First-principles data

r2SCAN+rVV10 run on La3PSe2 (space group C2/m) finished: nearest neighbours (La–P) = 2.96 Å, nearest neighbours (La–Se) = 3.03 Å